DFT results

Ba6AgP [P-31c] was studied in r²SCAN, where its field gradient Vzz (Ba) equals -14.0 ×10²¹ V/m², its quadrupole coupling size (Ba) equals 79.6 MHz and its highest NQR line (Ba) equals 39.9 MHz.